First-principles data

Task: estimate the r2SCAN, harmonic result for ReB [P-6m2].
Answer: ω_upper/ω_lower of the lowest phonon gap (r2SCAN, 1 for no gap) 2.20, phonon zero-point energy computed with the r2SCAN functional 74.2 meV atom⁻¹ and vibrational entropy S_vib at 298 K (r2SCAN) 35.2 J/(mol K)

Task: estimate the r2SCAN, harmonic result for AgHgBeInTe4 [I-4].
Answer: ω_upper/ω_lower of the lowest phonon gap (r2SCAN, 1 for no gap) 2.24, phonon zero-point energy computed with the r2SCAN functional 24.9 meV atom⁻¹ and vibrational entropy S_vib at 298 K (r2SCAN) 351.2 J/(mol K)